| crystal | space group | theory | remark | magnetic moment [μB/formula unit] |
|---|---|---|---|---|
| NiCuGa4 | P4/mmm | r²SCAN | - | 0.00 |
| orthorhombic cobalt diselenide | Pnnm | r²SCAN | - | 1.00 |
| ErRhGa | Pnma | r²SCAN | 4f moments left out | 0.00 |
| Heusler Co2ZrSn | Fm-3m | GGA-PBEsol | - | 2.0 |
| Sc5Te2 | Cmcm | r²SCAN | the magnetic order is undecided | 1.13 |
| Mn2FeZn | P4/mmm | r²SCAN | doubtful: it relaxed to a cell whose proportions differ from the given one's by over 8% | 9.90 |
| rock salt neptunium antimonide | - | PBEsol+SOC | - | 3.48 |
| CoNi3 | R-3m | GGA-PBEsol | - | 3.52 |
| Tl2OsCl6 | C2/m | r2SCAN+rVV10 | - | 0.00 |
| Sc2Fe2B2C | C2/m | r²SCAN | - | 0.00 |
| B8O | Cm | r²SCAN | - | 0.00 |
| HfMoSb | I4/mmm | r²SCAN | - | 0.00 |